Simulation summary

Hf₄AuC₂Sb in P6̄m2 | r²SCAN | states at Fermi level with spin-orbit coupling 0.54 per eV per atom